{"compound": "indium tantalate", "space_group": "I4_1/a", "method": "MACE-MPA-0+D3(BJ) (machine-learned potential)", "volume of the conventional unit cell [Å³]": 277.8, "number of formula units Z": 4}
{"compound": "Ta4VPd", "space_group": "Amm2", "method": "SOGGA", "cell volume [Å³]": 195.0, "number of formula units Z": 2, "volume per atom [Å³]": 16.25}
{"compound": "PtPdV6Si3Ge", "space_group": "Pm", "method": "r²SCAN", "unit cell volume (12 atoms) [Å³]": 162.8, "volume per atom [Å³]": 13.56}
{"compound": "CoPtNi2", "space_group": "P4/mmm", "method": "PBEsol", "volume of the unit cell [Å³]": 46.77, "number of formula units Z": 1}
{"compound": "SrRuO3", "space_group": "Imma", "method": "PBEsol", "unit cell volume [Å³]": 238.5, "number of atoms in the cell": 20, "volume per atom [Å³]": 11.92}
{"compound": "Na2Ni2GeSi", "space_group": "P4mm", "method": "PBEsol", "cell volume V [Å³]": 106.8, "number of atoms in the cell": 6}
{"compound": "Zr2CTe2", "space_group": "R-3m", "method": "r²SCAN+rVV10", "unit-cell volume (hexagonal axes, Z = 3) [Å³]": 330.9, "volume per atom [Å³]": 22.06}
{"compound": "Ag7Sn3", "space_group": "C2/m", "method": "PBEsol", "volume of the conventional unit cell (Z = 2) [Å³]": 374.9}
{"compound": "K2Cu2US4", "space_group": "C2/m", "method": "r²SCAN", "volume of the unit cell (18 atoms) [Å³]": 402.7}
{"compound": "Ta2ZnSi", "space_group": "Pmmm", "method": "MACE-MPA-0 (machine-learned potential)", "volume of the unit cell (4 atoms) [Å³]": 61.68, "volume per atom [Å³]": 15.42}
{"compound": "Pb3Si", "space_group": "P-4m2", "method": "r²SCAN+rVV10", "volume of the unit cell (4 atoms) [Å³]": 140.1}
{"compound": "Ca2In", "space_group": "P-62m", "method": "HSE12", "cell volume (Z = 3) [Å³]": 301.7}